Crystal  Symmetry  Case  Theory  Mean IS (vs. SmPd3 source) [mm/s]
Gd6CoTe2 (gadolinium cobalt telluride)  P-62m  155Gd Mössbauer spectrum  r2SCAN+rVV10  0.26